compound, symmetry, theory, result
monoclinic NbCl4 (niobium chloride), No. 12, vdW-DF-cx, cell volume V (Z = 4) 462.9 Å³
cubic BiHfSrNaO6, No. 216, r²SCAN, cell volume V (40 atoms) 555.1 Å³
tetragonal CaRb2SiS4, No. 121, r2SCAN+rVV10, cell volume V (16 atoms) 423.0 Å³
Hg3Te2Cl2, I213, r2SCAN+D3(BJ), cell volume V 815.6 Å³; number of atoms in the cell 28
orthorhombic ZrTi2Ni4Si4 (zirconium titanium nickel silicide), No. 71, PBEsol, cell volume V (22 atoms) 286.7 Å³
Ni5V2O12, P-1, r2SCAN+rVV10, cell volume V 196.7 Å³; number of atoms in the cell 19
tetragonal InLuOSe2, No. 129, MACE-MPA-0 (machine-learned potential), cell volume V (Z = 2) 213.2 Å³; volume per atom 21.32 Å³
tetragonal NiPdGe (nickel palladium germanide), No. 129, r²SCAN, cell volume V 80.94 Å³; number of atoms in the cell 6
orthorhombic LaFe2C2 (lanthanum iron carbide), No. 70, PBEsol, cell volume V (Z = 8) 465.2 Å³
spinel CdFe2O4, Fd-3m, PBE+D3, cell volume V 665.3 Å³; number of atoms in the cell 56
SmCuO2, R-3m, r2SCAN+U, cell volume V (hexagonal axes) 198.2 Å³; number of formula units Z 3; volume per atom 16.52 Å³
tetragonal BaGa4 intermetallic, No. 139, LDA, cell volume V 212.6 Å³; number of formula units Z 2